DFT results

Crystal  Symmetry  Functional  Softest optical mode frequency at q = 0 (negative if unstable) [cm-1]
orthorhombic TiWAl  Cmcm  PET-OMat-S (machine-learned potential)  84.98